Simulation summary

compound & space group & case & functional & remark & surface energy [J/m²] \\
\hline
Sn$_{3}$InSb & C2/m, monoclinic & (201) face & r2SCAN+rVV10 & - & 0.70 \\
AlTiOs$_{2}$ & P6$_{3}$/mmc, hexagonal & (10-11) face & r²SCAN & - & 2.12 \\
La4AgTe3 & P2/c & (121) surface & r2SCAN+rVV10 & - & 0.66 \\
In$_{5}$Ni$_{2}$Zr$_{4}$ & P2/m, monoclinic & (20-1) face, treated as non-magnetic & r²SCAN & - & 1.28 \\
CrSbP$_{2}$O$_{8}$ & P2$_{1}$/m, monoclinic & (10-1) face, outermost layer O, subsurface 2 O & r2SCAN+U & - & 0.39 \\
ordered Cs$_{0.2}$Rb$_{0.8}$Br & I4/mmm, tetragonal & (100) face, d$_{slab}$ = 9.8 Å & optB88-vdW & doubtful: it includes the strain energy of another functional's geometry & 0.29 \\
WTi$_{2}$ZrN$_{2}$ & Amm2, orthorhombic & (010) face, d$_{slab}$ = 10.4 Å & PBEsol & - & 2.18 \\
ilmenite-type SnMgO$_{3}$ & - & (01-12) face, outermost layer 2 O, subsurface MgSn & r²SCAN & - & 1.49 \\
Rh$_{3}$Ir & Pm-3m, cubic & (111) face, d$_{slab}$ = 8.8 Å & HSE12s & doubtful: it includes the strain energy of another functional's geometry & 2.41 \\
SnAgSc & P6$_{3}$mc, hexagonal & (10-10) face, d$_{slab}$ = 7.9 Å & PET-MAD-S 1.6 (machine-learned potential) & - & 1.37 \\
NiAs-type MgTe & P6$_{3}$/mmc, hexagonal & (10-11) face & r2SCAN+rVV10 & - & 0.57 \\
Zn$_{2}$CaSi$_{2}$ & C2/m, monoclinic & (11-2) face & r2SCAN+rVV10 & - & 0.89 \\
Co$_{6}$Mn$_{5}$Ge & P-3m1, trigonal & (10-12) face & r²SCAN & - & 2.20 \\
AlZnY & P6$_{3}$/mmc, hexagonal & (10-10) face, outermost layer a half-occupied layer of Y, subsurface ZnAl & r²SCAN & - & 1.74 \\
MoFe$_{2}$ & P6$_{3}$/mmc, hexagonal & (10-10) face, d$_{slab}$ = 8.0 Å & SevenNet-0 (machine-learned potential) & - & 2.31 \\
AlZn$_{2}$Pt$_{4}$La & R-3m, rhombohedral & (10-10) face, d$_{slab}$ = 4.9 Å & r²SCAN & - & 1.37 \\